[r2SCAN+rVV10] SbAs₃Se₆ (P1, No. 1): cell volume = 536.6 Å³, number of formula units Z = 2
[PBEsol] Ag4CaAs2 (R-3m): cell volume (hexagonal axes) = 399.8 Å³, number of atoms in the cell = 21, volume per atom = 19.04 Å³
[r2SCAN] Ni₉Ge₄B₂ (I4̄2m, No. 121): cell volume = 326.1 Å³, number of atoms in the cell = 30
[r2SCAN] SiGe₇P₁₆ (R3̄, No. 148): cell volume (hexagonal axes, 72 atoms) = 1250 Å³, volume per atom = 17.36 Å³
[PBEsol] CsCl-type RuSi (Pm-3m): cell volume = 24.64 Å³, number of atoms in the cell = 2
[r2SCAN+U] Mn₂CaSrO₆ (P2₁/m, No. 11): cell volume = 213.2 Å³, number of formula units Z = 2
[r2SCAN] Pt₇Y₃Ge₂ (Cmmm, No. 65): cell volume (Z = 2) = 445.2 Å³
[SevenNet-0 (machine-learned potential)] Sc₃BN₄ (P3m1, No. 156): cell volume = 101.8 Å³, number of formula units Z = 1, volume per atom = 12.73 Å³
[PBEsol] TaAlO₄ (Cmmm, No. 65): cell volume (Z = 2) = 124.2 Å³
[r2SCAN] AuZr₂Hf (P4/mmm, No. 123): cell volume (Z = 1) = 85.16 Å³, volume per atom = 21.29 Å³
[r2SCAN+D3(BJ)] GeCrTe₃ (R3̄, No. 148): cell volume (hexagonal axes, 30 atoms) = 843.3 Å³
[r2SCAN] Ba₂SiTe₄ (P2₁, No. 4): cell volume = 537.3 Å³, number of atoms in the cell = 14